Simulation summary

Mg₂Ga₂Se₅ (P-3m1, #164), n-type carriers
functional: r2SCAN + spin-orbit coupling
remark: The undoped crystal's own electrons and holes change the coefficient by 10 μV/K or more up to 10¹⁸ per cm³ at 900 K, and the second set's often at heavier doping and lower temperature too. Those values hang on the gap, and on giving electrons and holes the same relaxation time. r2SCAN usually makes a gap too narrow. HSE06 gives these bands a gap of 1.24 eV
maximum power factor per unit relaxation time (PF/τ) at 300 K: 1.6 ×10¹⁰ W/(m K² s)
maximum power factor per unit relaxation time (PF/τ) at 600 K: 4.6 ×10¹⁰ W/(m K² s)

Ir3Si7 (Im-3m), (110) surface, ending in half a plane of Si over IrSi, from the bulk band edges
functional: r2SCAN meta-GGA
surface electron affinity (EA): 4.18 eV

FeRh₄AgGa₂ (P4/mmm, #123)
functional: r2SCAN + spin-orbit coupling
magnetocrystalline anisotropy constant: -0.97 MJ/m³
MCA energy: -0.68 meV per magnetic atom
spin magnetisation: 0.50 T

TiTa3Ge2C2 (P3m1)
functional: r2SCAN meta-GGA
450 nm reflectance: 45 %
550 nm reflectance: 49 %
633 nm reflectance: 51 %
650 nm reflectance: 51 %

Ag₂AsOF₅ (Imm2, #44), -1% biaxial strain in the (001) plane
functional: DFT (PBEsol)
optical transition energy (median): 9.131 eV
strain-induced change in total energy: 1.071 meV atom⁻¹
average of the two in-plane principal stresses (tension taken as positive): -0.740 GPa

TmTl(110) grown on Ca₃PN(110)
functional: r2SCAN+rVV10
remark: this method failed a lab check: work of separation
W_sep: 1.28 J/m²

Mn₃VSb₂(PO₄)₆ (R3, #146)
functional: r2SCAN+U
m(V): -0.83 μB

Sm/β-Ga₂O₃(001) interface
functional: r2SCAN with HSE06 band edges
remark: this method failed its lab check; 4f levels left out
n-type Schottky barrier height: -0.12 eV
p-type Schottky barrier height: 4.31 eV

Sr₄HfO₆ (R-3c, #167)
functional: r2SCAN meta-GGA
size of the O NMR quadrupolar coupling C_Q: 0.691 MHz
maximum oxygen nuclear quadrupole resonance (NQR) frequency: 0.184 MHz

bazirite (BaZrSi₃O₉), at 300 K
functional: r2SCAN meta-GGA
frequency below which phonons contribute 50% of κ_L in 100 nm grains: 77 cm⁻¹
frequency below which phonons contribute 90% of κ_L in 100 nm grains: 348 cm⁻¹

Ca₂PtB₁₀ (Pbam, #55)
functional: r2SCAN meta-GGA
platinum 5d occupation number per atom: 8.5
barycentre of the filled part of the Pt 5d band referenced to the Fermi energy: -4.79 eV
boron 2p occupation number per atom: 2.6
barycentre of the filled part of the B 2p band referenced to the Fermi energy: -4.84 eV

Mg₂InHf₃Ir₆ (Immm, #71)
functional: PET-OMat-S (machine-learned potential)
mean atomic volume: 16.6 Å^3/atom

MnRh₅Zn₄ (P4/mmm, #123)
functional: r2SCAN meta-GGA
modulus of rigidity (G): 81.7 GPa
Young's modulus (Y): 215 GPa
Poisson's ratio (μ): 0.31
mass per unit volume: 10.3 g/cm^3
hydrostatic bulk modulus: 191 GPa
universal anisotropic index: 0.91

Cs₂K₂NaReO₆ (C2/m, #12)
functional: r2SCAN meta-GGA
Bader partial charge averaged over Cs sites: 0.83 e
Bader partial charge averaged over K sites: 0.84 e
Bader partial charge averaged over Na sites: 0.88 e
Bader partial charge averaged over Re sites: 3.09 e
Bader partial charge averaged over O sites: -1.22 e

Na₂BeSiSe₄ (I-4, #82)
functional: r2SCAN meta-GGA
formation energy per atom: -0.97 eV/atom

Sr₂CuO₂Br (R-3m, #166), V_Cu center, in the growth that favours it most
functional: r2SCAN with HSE06 band edges
defect formation energy ΔH_D,q (q = +1, E_F = E_V): 2.44 eV
defect formation energy ΔH_D,q (q = 0, E_F = E_V): 2.35 eV
defect formation energy ΔH_D,q (q = -1, E_F = E_V): 3.60 eV

zinc-blende ZnSe, +3% uniaxial strain along [001]
functional: DFT (PBEsol)
softest optical mode frequency at q = 0 (negative if unstable): 204.7 cm⁻¹

ScZrCu₂ (P4/mmm, #123)
functional: r2SCAN meta-GGA
modulus of rigidity (G): 38.3 GPa
Young's modulus (Y): 103 GPa
Poisson's ratio (μ): 0.34
mass per unit volume: 6.38 g/cm^3
hydrostatic bulk modulus: 108 GPa
universal anisotropic index: 0.16

CrMoF₆ (R-3, #148)
functional: r2SCAN+U
mean onsite force constant of the chromium atoms: 448 N/m
mean onsite force constant of the molybdenum atoms: 419 N/m
mean onsite force constant of the fluorine atoms: 148 N/m

CaIrCoSi₂(100) surface (I-4m2, #119), 7.9 Å film
functional: optB88-vdW
electronic density of states near the Fermi level (within about 0.2 eV): 0.501 states/eV per atom

Sr₂YVO₆ (C2/m, #12)
functional: r2SCAN meta-GGA
46 component of the elastic stiffness tensor in Voigt notation: -5.5 GPa

MgPd₄Ag (C2/m, #12)
functional: r2SCAN meta-GGA
C_abs/V of a small sphere in water (400–700 nm): 19 μm²/μm³
C_abs/V of a small sphere in water (700–1350 nm): 5.9 μm²/μm³

FeInCrF₆ (C2, #5)
functional: r2SCAN+U
distance between the nearest chromium and fluorine atoms: 1.91 angstrom
distance between the nearest iron and fluorine atoms: 2.07 angstrom
distance between the nearest indium and fluorine atoms: 2.72 angstrom

Ba₄Zr₃TiO₁₂ (I4mm, #107), V_O center, site 2a at 0 0 -0.0
functional: r2SCAN with HSE06 band edges
remark: further charges may be stable; By its imaginary polar vibration the perfect crystal would distort at 0 K, and these numbers are for the undistorted form
spectral width of the emission at T = 300 K (h⁺ capture, initial q = +1): 0.72 eV

HfO₂, C hopping between interstitial positions, polar orthorhombic, +4 charge state
functional: HSE06 hybrid DFT
remark: this method missed its lab check
migration energy E_m parallel to [0 0 1]: 0.86 eV

TaRhZn₂ (P4mm, #99)
functional: HSE12
calculated energy band gap: 0.00 eV

C₁₂H₄₄N₄O₁₆P₄ (P-1, #2)
functional: r2SCAN + spin-orbit coupling
valence-band spin splitting: 0.00 meV
valence-band spin-splitting coefficient α: 0.00 eV Å
conduction-band spin splitting Δ_c: 0.00 meV
CB spin-splitting coefficient α: 0.00 eV Å

Au₆InSb (P4/mmm, #123)
functional: r2SCAN meta-GGA
real part of the dielectric function at 633 nm: -18
imaginary relative permittivity (2nk) at 633 nm: 19

FeCo₅ (P-62m, #189)
functional: r2SCAN meta-GGA
colour parameter L*: 84
a*: -1
CIELAB yellow-blue coordinate b*: -2
chroma (C*_ab): 3

AlInP₂(112) [zincblende (110)]/Cu₃TaSe₄(110) interface
functional: r2SCAN+rVV10 with HSE06 band edges
valence-band edge of AlInP₂ above that of Cu₃TaSe₄: -0.0355 eV
conduction-band edge of AlInP₂ above that of Cu₃TaSe₄: -0.243 eV

KBa3CaB3N6 (R-3m), (41-50) surface
functional: r2SCAN meta-GGA
remark: may be polar
surface energy: 0.87 J/m²

Y₂MgRh₃ (P-3m1, #164)
functional: r2SCAN meta-GGA
wavelength of the dip in reflectivity: 420 nm
reflectance at the dip minimum: 36 %